Computed values

Compound, Space group, System, Theory, Remark, Result
Cs1 O1 S2 V2 (001) surface, P4/mmm, "top layer a half-occupied layer of Cs, then S", r²SCAN, "The work function lies outside the usual range, so it may be wrong", m_loc of the uppermost V sites 1.60 μ_B
Ba1 Cr1 F4 (100) surface, I4/mcm, "top layer 2 F, then BaCr", r²SCAN+U, -, m_loc of the uppermost Cr sites 2.96 μ_B
Mn1 S4 Ti1 (001) surface, P2/m, "top layer 2 S, then MnTi", r²SCAN+rVV10, -, m_loc of the uppermost Mn sites 2.92 μ_B
C12H8Cl2FeN4 (001) surface, P21/c, "top layer a half-occupied layer of H, then a half-occupied layer of H, C, CH, C, Cl, N, H, N, C, C, FeC2, C, C, N, H, N, Cl, C, CH, C, 2 H, 2 H and C", r²SCAN+rVV10, -, m_loc of the uppermost Fe sites 3.48 μ_B
Ba1 Mn4 O8 (001) surface, I4/m, "top layer Ba1 Mn4 O8, then Ba1 Mn4 O8", r²SCAN, -, m_loc of the uppermost Mn sites 3.02 μ_B
Mo1 Sb4 V4 (110) surface, I4/m, "top layer Sb, then V", r²SCAN, -, m_loc of the uppermost V sites 1.45 μ_B; m_loc of the uppermost Mo sites 0.62 μ_B
CrAu4, I4/m, "(110) surface, ending in Au over Au and Cr", r²SCAN, -, m_loc of the uppermost Cr sites 3.75 μ_B
Al1 Cr1 O6 Sb1 (100) surface, P42nm, "top layer 3 O, then AlCrSb", r²SCAN+U, -, m_loc of the uppermost Cr sites 1.62 μ_B
LaMn2Si2B, P4/mmm, "(100) surface, ending in half a plane of MnSi2 over LaMnB", r²SCAN, -, m_loc of the uppermost Mn sites 2.83 μ_B
T′-lanthanum copper oxide (103) surface, I4/mmm, "top layer a half-occupied layer of O, then O and La", r²SCAN, -, m_loc of the uppermost Cu sites 0.44 μ_B
Co2 Pt1 Rh1 (111) surface, P4/mmm, "top layer Co2 Pt1 Rh1, then Co2 Pt1 Rh1", r²SCAN, -, m_loc of the uppermost Co sites 2.22 μ_B; m_loc of the uppermost Rh sites 0.96 μ_B; m_loc of the uppermost Pt sites 0.37 μ_B
Ga2 O6 V1 Zn1 (11-1) surface, C2/c, "top layer ZnO, then Ga", r²SCAN+U, -, m_loc of the uppermost V sites 0.73 μ_B